According to DFT (r2SCAN), Ba2In6Sn3 (P-62m) has a number of 5p electrons per barium atom in filled states of 6.0, an occupied Ba 5p band center relative to the Fermi level of -14.35 eV, a number of 5s electrons per indium atom in filled states of 1.3, an occupied In 5s band center relative to the Fermi level of -5.23 eV, a number of 5p electrons per indium atom in filled states of 1.9 and an occupied In 5p band center relative to the Fermi level of -3.50 eV.
At the DFT (r2SCAN) level, LuFe4Ge2 (P4_2/mnm) shows a number of 5d electrons per lutetium atom in filled states of 2.4, an occupied Lu 5d band center relative to the Fermi level of -2.72 eV, a number of 4f electrons per lutetium atom in filled states of 14, an occupied Lu 4f band center relative to the Fermi level of -4.85 eV, a number of 3d electrons per iron atom in filled states of 6.7 and an occupied Fe 3d band center relative to the Fermi level of -2.73 eV.
At the DFT (r2SCAN) level, HfNbRu2 (Fm-3m) shows a number of 5d electrons per hafnium atom in filled states of 2.9, an occupied Hf 5d band center relative to the Fermi level of -3.57 eV, a number of 4d electrons per niobium atom in filled states of 4.0, an occupied Nb 4d band center relative to the Fermi level of -3.50 eV, a number of 4d electrons per ruthenium atom in filled states of 7.3 and an occupied Ru 4d band center relative to the Fermi level of -3.45 eV.
According to DFT (r2SCAN), Mg4RhPt3 (P4/mmm) has a number of 4d electrons per rhodium atom in filled states of 8.9, an occupied Rh 4d band center relative to the Fermi level of -1.84 eV, a number of 5d electrons per platinum atom in filled states of 9.4 and an occupied Pt 5d band center relative to the Fermi level of -3.34 eV.